DFT results

Crystal; Theory; Result
barium telluride (100)/bismuth metasilicate (100) interface; r²SCAN+rVV10; shortest distance across 2.62 Å
Fm-3m Al(111) on R-3m BaGeF6(11-20); r²SCAN+rVV10; "shortest distance across 2.80 Å; interface dipole 0.12 eV"
LaMg₃(100)/potassium niobate (100) interface; r²SCAN+rVV10; "shortest distance across 2.16 Å; interface dipole 1.08 eV"
tantalum dioxide (100)/silver thiophosphate (010) interface; r²SCAN+rVV10; "shortest distance across 2.38 Å; interface dipole -0.35 eV"
HfRu(110)/lead selenide (100) interface; r²SCAN+rVV10; shortest distance across 2.51 Å
cobalt monogermanide (001)/cubic carbon(110) interface, lattice match 3; r²SCAN+rVV10; shortest distance across 1.95 Å
Fm-3m Ag(110) on Fdd2 Ba3P4(010); r²SCAN+rVV10; "shortest distance across 2.45 Å; interface dipole 1.59 eV"
ruthenium aluminide (110)/vanadium tetrasulfide (11-1) interface; r²SCAN+rVV10; "shortest distance across 2.17 Å; interface dipole 0.06 eV"
niobium arsenide (001)/cadmium tin phosphide (110) interface; r²SCAN+rVV10; shortest distance across 2.43 Å
V₃B₂(110)/c-BN(110) interface; r²SCAN+rVV10; "shortest distance across 1.89 Å; interface dipole -0.24 eV"
I4/mcm W5Si3(100) on Pcca BiGaO3(100); r²SCAN+rVV10; "shortest distance across 1.85 Å; interface dipole 0.58 eV"
lanthanum disilicate (001)/germanium selenide (100) interface; r²SCAN+rVV10; shortest distance across 1.89 Å